Calculated properties

Calculations on amorphous W56N39Mo5 with r²SCAN (remark: a learned potential made the glass) yield a harmonic vibrational heat capacity per unit mass at 100 K of 0.0988 J/(g K), a harmonic vibrational heat capacity per unit mass at 150 K of 0.129 J/(g K), a harmonic vibrational heat capacity per unit mass at 200 K of 0.151 J/(g K), a harmonic vibrational heat capacity per unit mass at 250 K of 0.167 J/(g K), a harmonic vibrational heat capacity per unit mass at room temperature of 0.179 J/(g K) and a harmonic vibrational heat capacity per unit mass at 400 K of 0.194 J/(g K). With r²SCAN+rVV10, we obtain for orthorhombic RuI₂Br (space group Amm2) an interband imaginary permittivity ε″ at 3 eV of 6.3 and an interband imaginary permittivity ε″ at 5 eV of 3.4. With evGW0@r²SCAN, we obtain for monoclinic Ba₂LaTaO₆ (space group C2/m) a calculated band-gap energy of 5.40 eV. With r²SCAN, we obtain for LiInSi2N4 (space group Pc) a heat of formation of -1.02 eV per atom. With HSE06 + SOC, we obtain for holes in monoclinic Ba₆Te₂Se₃S (space group C2/m) a Seebeck coefficient (1e+18 cm⁻³ doping, 300 K) of 448 μV/K, a Seebeck coefficient (1e+19 cm⁻³ doping, 300 K) of 259 μV/K, a Seebeck coefficient (1e+20 cm⁻³ doping, 300 K) of 115 μV/K and a Seebeck coefficient (1e+21 cm⁻³ doping, 300 K) of 40 μV/K. With HSE06+BSE, we obtain for rhombohedral KZn₂BO₃Cl₂ (space group R32) ((0001) biaxial strain, ε = +0.75%) an Eb^exc of the direct-exciton ground state of 1.109 eV, a photon energy of the first optically allowed exciton resonance of 4.832 eV and a BSE refractive index at 589 nm of 1.676. Calculations on the (100) surface of Li4Ta3W4Re3N16 (space group Amm2) with GGA-PBEsol (remark: may be polar) yield a surface energy per unit area of 2.20 J/m^2. Calculations on rhombohedral Al₄Si₃N₈ (space group R3m) with HSE yield a heat of formation of -1.08 eV per atom. Calculations on monoclinic ThPuBr₅ (space group P2₁/m) with r²SCAN+rVV10 yield a band center ε_5f − EF of occupied Pu states of -1.02 eV, a Br 4p orbital occupancy per atom of 5.2 and a band center ε_4p − EF of occupied Br states of -5.08 eV. With r²SCAN with HSE06's shift, we obtain for non-crystalline 60In₂O₃-40SnO₂ (mol%) (remark: a learned potential made the glass) an index of refraction (n) for 633 nm light of 2.142. Calculations on a TiC (100)/AuI (001) stack with r²SCAN+rVV10 yield a shortest interfacial contact distance of 3.30 Å and a potential step due to the interface dipole of 0.154 eV. Calculations on Y2PtSi3 (space group P6/mmm) with r²SCAN yield a % change in a per 1% change in cell volume of 0.23 and a percent change in lattice parameter c per 1% change in volume of 0.54. Calculations on the neutral point defect V_Cd in rhombohedral ordered Cd₀.₈Zn₀.₂S (space group R3m) (3a position, fractional coordinates 0, 0, 0.4, cadmium-rich environment) with r²SCAN yield an E_f of 3.86 eV. Calculations on monoclinic Ba₅Ag₂N₂ (space group C2/m) with HSE yield a calculated band-gap energy of 0.00 eV. With r²SCAN+rVV10, we obtain for orthorhombic Sr₂BiAlSe₅ (space group Cmc2₁) (absolute temperature 300 K) a median phonon MFP for thermal transport of 15 nm, a median vg of heat-carrying phonons of 1.6 km s⁻¹ and a median τph (heat carriers) of 9.2 ps. Calculations on orthorhombic Sc₃C₂F (space group Immm) with r²SCAN yield an elastic constant C44 of 109 GPa, an elastic constant C55 of 82.9 GPa and an elastic constant C66 of 122 GPa. Calculations on hexagonal YNb₂B₆ (space group P6/mmm) with r²SCAN yield an ε′(633 nm) of 1.6 and an imaginary part of the dielectric function at 633 nm of 17. Calculations on the point defect V_In in monoclinic ScInF₄ (space group C2/c) (defect formation energy minimized over growth conditions) with r²SCAN with HSE06 band edges yield a formation energy (charge +1, Fermi level at VBM) of 0.27 eV, a formation energy (charge 0, Fermi level at VBM) of 0.53 eV and a formation energy (charge -1, Fermi level at VBM) of 1.68 eV. Calculations on monoclinic bismuth diselenide (space group C2/m) with r²SCAN+rVV10 yield a Bi 6s orbital occupancy per atom of 1.9, an occupied Bi 6s band center relative to the valence band maximum of -10.29 eV, a Bi 6p orbital occupancy per atom of 2.3, a Se 4p orbital occupancy per atom of 4.4 and an occupied Se 4p band center relative to the valence band maximum of -2.34 eV. Calculations on orthorhombic disodium selenate (space group Cmcm) with GGA-PBEsol yield an electron effective mass m* of 0.55 m0. With r²SCAN+U, we obtain for a (001) slab of brownmillerite Ca₂FeGaO₅ (terminated by 2 O over O) a shift of the outer O atoms toward the vacuum, relative to the slab midplane of -0.33 Å. Calculations on tetragonal CaZnGa₃ (space group I4̄m2) with r²SCAN yield a (1/ρ)(dρ/dT) at room temperature of 0.35 % per K, a volume resistivity at 77 K of 2.3 μΩ cm, a ρ_wire (8 nm, 300 K, best of three axes) of 28 μΩ cm, an electronic mean free path λ at room temperature weighted by contribution to the current of 15 nm, a Drude scattering time τ at room temperature of 14 fs and an electronic thermal conductivity LσT at room temperature (Wiedemann–Franz) of 55 W/m-K. With r²SCAN, we obtain for orthorhombic SrMg₅Ir₂ (space group Immm) (remark: metallic, and in good metals electrons carry most of the heat) a bulk/shear modulus ratio of 1.79, a longitudinal elastic wave velocity (vl) of 4.11 km s⁻¹, a transverse acoustic velocity of 2.32 km s⁻¹, a mean sound speed of 2.58 km s⁻¹, a Debye temperature TD of 274 K and a theoretical minimum κL of 0.62 W/m-K. Calculations on tetragonal Pb₂MnO₄ (space group P4̄2₁c) with rVV10 (remark: in its own antiferromagnetic order) yield a net spin moment of 0.00 μ_B/atom. Calculations on a BeS (110)/Sc₂O₃ (110) stack with r²SCAN+rVV10 yield a work of separation per unit area of 1.89 J/m^2, a shortest interfacial contact distance of 1.57 Å and a potential step due to the interface dipole of 2.74 eV. Calculations on GaMoTe2 (space group Cmmm) with r²SCAN+rVV10 yield a largest atomic magnetic moment of 1.03 Bohr magnetons, a Js of 0.00 T, an absolute spin polarisation at the Fermi level of 0.00 % and a magnetic energy difference ΔE = E_other − EFM (lowest-energy other order) of -99 meV per magnetic atom. With r²SCAN+rVV10, we obtain for orthorhombic BaSrMgAs₂ (space group Cmc2₁) (absolute temperature 600 K) a 3rd-order/2nd-order force ratio in percent for thermal displacements with classical statistics of 25, a percentage share of four-phonon interactions in the scattering of heat-conducting phonons of 8 and a Wigner coherence term as a percentage of total κL of 10. Calculations on a (110) slab of tetragonal Hf₂ZnSb₃ (space group P4̄m2) with r²SCAN yield an E_vac − EF of 4.46 eV. With r²SCAN, we obtain for trigonal Ni₅Cu₄ (space group P3̄m1) (remark: the magnetic order is undecided) a net spin moment of 0.38 μ_B/atom. Calculations on monoclinic NaBi₂IrO₆ (space group P2₁/c) with r²SCAN yield a calculated band-gap energy of 0.52 eV. Calculations on tetragonal SrPdCuGe₂ (space group I4̄m2) (under 12 GPa) with GGA-PBEsol yield a lowest zone-centre optic mode frequency (negative when imaginary) of 63.70 1/cm. With r²SCAN + SOC, we obtain for SrTe2 (space group I4/mcm) (remark: The undoped crystal's own electrons and holes change the coefficient by 10 μV/K or more up to 10¹⁸ per cm³ at 600 K and up to 10¹⁹ at 900 K, and the second set's often at heavier doping and lower temperature too. Those values, of which some even have their sign reversed, hang on the gap, and on giving electrons and holes the same relaxation time. r2SCAN usually makes a gap too narrow. HSE06 gives these bands a gap of 0.84 eV) an intrinsic Seebeck coefficient along the a axis at room temperature of -33 μV/K, an intrinsic Seebeck coefficient along the a axis at 600 K of -54 μV/K, an intrinsic Seebeck coefficient along the a axis at 900 K of -54 μV/K, an undoped thermopower at room temperature with ∇T along c of 170 μV/K, an undoped thermopower at 600 K with ∇T along c of 142 μV/K and an undoped thermopower at 900 K with ∇T along c of 116 μV/K.